## Co1 Ge2 (C2/m)
DFT-r2SCAN results
elastic constant (C44): 106 GPa
elastic constant (C55): 87.5 GPa
elastic constant (C66): 67.7 GPa
elastic constant (C15): 3.9 GPa
elastic constant (C25): -4.0 GPa
elastic constant (C35): 11.9 GPa

## Br1 I1 N2 Sr4 (R-3m)
r2SCAN+rVV10 results
elastic constant (C11): 97.0 GPa
elastic constant (C12): 31.0 GPa
elastic constant (C13): 26.9 GPa
elastic constant (C33): 91.2 GPa
elastic constant (C44): 29.6 GPa
elastic constant (C14): -7.1 GPa

## Zr2CuP (P21/m)
DFT-r2SCAN results
elastic constant (C11): 285 GPa
elastic constant (C12): 96.0 GPa
elastic constant (C13): 85.6 GPa
elastic constant (C22): 263 GPa
elastic constant (C23): 115 GPa
elastic constant (C33): 235 GPa

## Ag1 Sr1 Zn1 (Imm2)
DFT-r2SCAN results
elastic constant (C44): 18.6 GPa
elastic constant (C55): 22.7 GPa
elastic constant (C66): 13.9 GPa

## As1 Fe1 Pd1 (P2<sub>1</sub>/m)
DFT-r2SCAN results
elastic constant (C11): 159 GPa
elastic constant (C12): 115 GPa
elastic constant (C13): 102 GPa
elastic constant (C22): 161 GPa
elastic constant (C23): 99.5 GPa
elastic constant (C33): 203 GPa

## Mn1 O12 P4 (P2<sub>1</sub>)
r2SCAN+U and HSE06 results
elastic constant (C11): 109 GPa
elastic constant (C12): 26.9 GPa
elastic constant (C13): 21.8 GPa
elastic constant (C22): 109 GPa
elastic constant (C23): 3.4 GPa
elastic constant (C33): 37.4 GPa

## Mn6O7F5 (Cm)
r2SCAN+U results
elastic constant (C11): 170 GPa
elastic constant (C12): 56.6 GPa
elastic constant (C13): 103 GPa
elastic constant (C22): 449 GPa
elastic constant (C23): 74.5 GPa
elastic constant (C33): 207 GPa

## Fe2PdAl2B2 (Cmmm)
DFT-r2SCAN results
elastic constant (C11): 359 GPa
elastic constant (C12): 153 GPa
elastic constant (C13): 110 GPa
elastic constant (C22): 291 GPa
elastic constant (C23): 146 GPa
elastic constant (C33): 334 GPa

## Al2 Ca6 Ga1 (Immm)
DFT-r2SCAN results
elastic constant (C44): 14.2 GPa
elastic constant (C55): 15.9 GPa
elastic constant (C66): 21.8 GPa

## Ca1 In2 Ni3 (P6/mmm)
DFT-r2SCAN results
elastic constant (C11): 149 GPa
elastic constant (C12): 50.2 GPa
elastic constant (C13): 71.9 GPa
elastic constant (C33): 224 GPa
elastic constant (C44): 57.4 GPa

## Mg1 Rh4 Si1 Zn2 (P4/mmm)
DFT-r2SCAN results
elastic constant (C11): 332 GPa
elastic constant (C12): 122 GPa
elastic constant (C13): 132 GPa
elastic constant (C33): 276 GPa
elastic constant (C44): 103 GPa
elastic constant (C66): 89.6 GPa

## HfTa5Nb4 (P4/mmm)
DFT-r2SCAN results
elastic constant (C11): 262 GPa
elastic constant (C12): 124 GPa
elastic constant (C13): 143 GPa
elastic constant (C33): 244 GPa
elastic constant (C44): 41.9 GPa
elastic constant (C66): 50.3 GPa

## B1 Ba2 F1 N2 (Pnma)
DFT-r2SCAN results
elastic constant (C11): 86.2 GPa
elastic constant (C12): 49.1 GPa
elastic constant (C13): 58.1 GPa
elastic constant (C22): 95.7 GPa
elastic constant (C23): 35.4 GPa
elastic constant (C33): 88.8 GPa

## Y7Ni2Se2 (Imm2)
DFT-r2SCAN results
elastic constant (C44): 24.8 GPa
elastic constant (C55): 37.1 GPa
elastic constant (C66): 42.1 GPa

## Fe2 Ir1 Ni2 (C2/m)
DFT-r2SCAN results
elastic constant (C46): -2.5 GPa

## Ca2 Mg1 O6 W1 (C2/m)
DFT-r2SCAN results
elastic constant (C44): 78.3 GPa
elastic constant (C55): 86.3 GPa
elastic constant (C66): 70.9 GPa
elastic constant (C15): -12.9 GPa
elastic constant (C25): -7.9 GPa
elastic constant (C35): -22.7 GPa